Calculated properties

Within the study of adsorption in HSE06+D4 (starting from r2SCAN's structures), the (10-14) facet of CNTi2 [R-3m] is found to have an adsorption energy ΔE_O calculated with HSE06+D4 of 0.28 eV.